When electrons in La2MoO6 (I-42m) is calculated with r²SCAN+SOC, the 600 K Seebeck coefficient when doped to 1e+18 carriers per cubic centimeter is -828 uV/K, the 600 K Seebeck coefficient when doped to 1e+19 carriers per cubic centimeter is -630 uV/K, the 600 K Seebeck coefficient when doped to 1e+20 carriers per cubic centimeter is -432 uV/K and the 600 K Seebeck coefficient when doped to 1e+21 carriers per cubic centimeter is -232 uV/K. When CdPdNpO6 (P-31c) is calculated with HSE06, the calculated band gap is 2.80 eV. We ran r²SCAN+U on FeCrO3 (R3c) and found that its crystallographic density Dx is 5.22 g/cm³ and its signed distance to the hull of all other phases (positive above) is 8 meV/atom. When FeCrO3 (R-3c) is measured, the density is 5 g/cm³. When Ba3LaY2Te6 (C2/m) is calculated with r²SCAN+rVV10, the Fermi-level density of states g(EF) in the presence of SOC is 0.48 per eV per atom. When SrAg5Zn7 (Imm2) is calculated with r2SCAN, the DOS at the Fermi level is 0.39 per eV per atom. When C32H28F6N8O4Zn (P-1) is calculated with r²SCAN+rVV10, the elastic stiffness C24 is 1.0 GPa, the elastic stiffness C25 is 1.2 GPa, the elastic stiffness C26 is -1.8 GPa, the elastic stiffness C34 is 8.8 GPa, the elastic stiffness C35 is -2.7 GPa and the elastic stiffness C36 is -2.4 GPa. We ran r²SCAN+rVV10 with HSE06 band edges on a Te-site vacancy (V_Te) in Ag2In2Te3S (C2) (2a position (0, 0.73, 0), optimal growth conditions for forming this defect) (remark: further charges may be stable) and found that its defect formation energy E^f for a mid-gap Fermi level is 1.70 eV. When Ti2TaIr (P42/mmc) is calculated with PBEsol, the minimum optical phonon frequency ω_min at the Γ point (imaginary modes negative) is 115.1 cm-1, the ρab (phonon-limited, 300 K) is 53.52 micro-ohm cm, the phonon-limited resistivity along the c axis at 300 K is 53.89 micro-ohm cm, the e-ph coupling constant is 0.636 and the electron mean free path at 300 K is 2.371 nm. We ran r2SCAN on HfPdZnAl (F-43m) and found that its bare plasma frequency ωpl is 5.47 eV, its vF,rms is 7.87 ×10⁵ m/s and its resistivity–mean free path product (ρλ) is 12.9 ×10⁻¹⁶ Ω m². When Cs3Li2UCl9 (P-3m1) is calculated with r²SCAN+U, the magnetic moment is 0.13 μB per atom. When Fe3VSb2(PO4)6 (P1) is calculated with r²SCAN+U, the magnetic moment is 0.08 μB per atom. We ran r2SCAN on the Fe3Al(1 1 0) surface (Fm-3m) and found that its E_surf is 2.10 J m⁻².